First-principles data

Task: estimate the r2SCAN with HSE06 band edges result for the point defect Va_Cu in orthorhombic copper magnesium vanadium oxide (CuMgVO4) [Cmcm, orthorhombic] (remark: further charges may be stable).
Answer: 300 K emission peak width (FWHM) for capture of a CBM electron by the 0 charge state 0.37 eV

Task: estimate the r2SCAN meta-GGA result for cubic barium iridium phosphide (BaIrP) [P213, cubic].
Answer: K0 101 GPa

Task: estimate the r2SCAN+U result for triclinic strontium iron oxide (Sr12Fe8O27) [P-1, triclinic].
Answer: Sr 4d PDOS at EF (states/eV/Sr atom) 0.004, Fe 3d PDOS at EF (states/eV/Fe atom) 0.10 and O 2p PDOS at EF (states/eV/O atom) 0.099

Q: What does r2SCAN meta-GGA give for monoclinic SrBiBS4 [P21/m, monoclinic]?
A: The occupation n_6s per Bi atom is 2.0, the bismuth 6s band centre (filled states only, valence band top at zero) is -9.77 eV, the occupation n_6p per Bi atom is 2.1, the occupation n_2p per B atom is 2.3, the occupation n_3p per S atom is 4.7 and the sulfur 3p band centre (filled states only, valence band top at zero) is -2.27 eV.